Calculated properties

r2SCAN run on Ag2Cr3SbS8 (R-3m) finished: per-atom electron population of the occupied Ag(4d) states = 9.7, DOS-weighted average of E − E_VBM over occupied Ag 4d states = -3.42 eV, per-atom electron population of the occupied Cr(3d) states = 4.7, DOS-weighted average of E − E_VBM over occupied Cr 3d states = -2.29 eV, per-atom electron population of the occupied Sb(5s) states = 1.5, DOS-weighted average of E − E_VBM over occupied Sb 5s states = -10.40 eV
r2SCAN+rVV10 run on ZnIn2F4 (P2_1/m) finished: per-atom electron population of the occupied Zn(3d) states = 9.9, DOS-weighted average of E − E_VBM over occupied Zn 3d states = -7.01 eV, per-atom electron population of the occupied In(5s) states = 1.6, DOS-weighted average of E − E_VBM over occupied In 5s states = -3.38 eV, per-atom electron population of the occupied In(5p) states = 0.8, DOS-weighted average of E − E_VBM over occupied In 5p states = -4.85 eV
r2SCAN run on (11-1)-oriented RbSbO2 surface (C2/c), outermost layer O, subsurface Sb finished: γ_surf = 0.35 J/m^2
r2SCAN run on (100)-oriented orthorhombic Sr2Ge surface, outermost layer Sr, subsurface Sr finished: surface LUMO depth below the bulk conduction band minimum = 0.45 eV, direction-averaged surface stress (tensile positive) = 0.7 N/m
r2SCAN run on Sc4As3S (Cmmm) finished: per-atom electron population of the occupied S(3p) states = 4.8, S 3p-band center vs. E_F (occupied states) = -5.07 eV
Stillinger-Weber (force field) run on Zn2Cd3Se3Te2 (R3m) finished: bulk modulus B = 53 GPa
r2SCAN run on BaAg2AlS4 (I222) finished: ρλ along the worst axis = 45.9 ×10⁻¹⁶ Ω m²
r2SCAN run on rock-salt MgSe (Fm-3m), (100) surface, ending in MgSe over MgSe, from the bulk band edges finished: surface electron affinity χ = 2.95 eV
r2SCAN run on YbNiAs (P-62m), at 6 GPa finished: atomic volume = 16.0 Å³ per atom
r2SCAN run on Rh2Pd (I4/mmm), Ni substitutional on Rh, 1 in every 18 substituted finished: spin polarisation of the electronic states near the Fermi level = 5.27 %, net μ_spin per cell = 12.39 μB, largest local magnetic moment (spin contribution) = 1.121 μB
HSE06 run on KSr2NpO5 (Immm) finished: computed E_g^dir = 3.28 eV
RPA@PBEsol run on TaCoNiAl (F-43m), 1 + 1 superlattice (remark: doubtful: it includes the strain energy of another functional's geometry) finished: formation enthalpy = -0.36 eV per atom